Simulation summary

Within DFT-r2SCAN, Rb5CuO2Te (P4/mmm) (remark: doubtful) is found to have a hole effective mass (harmonic mean over directions) of 2.956 m_0.
Ca4TiO2S4 (I4/mmm) (without spin polarization) was studied in DFT-r2SCAN, where its calculated min. direct gap equals 0.97 eV.